Computed values

monoclinic YAl4N5 (space group P21) / DFT-r2SCAN / unit cell volume (Z = 2) 232.6 Å³ / volume per atom 11.63 Å³
cubic CoGe (space group Pm-3m) / DFT-r2SCAN / unit cell volume 24.37 Å³ / number of formula units Z 1 / volume per atom 12.19 Å³
orthorhombic TiTeO4 (space group Pna21) / r2SCANh / unit cell volume 286.1 Å³ / number of formula units Z 4
trigonal Ga3P2As (space group P3m1) / MACE-MPA-0 (machine-learned potential) / unit cell volume 130.6 Å³ / number of atoms in the cell 6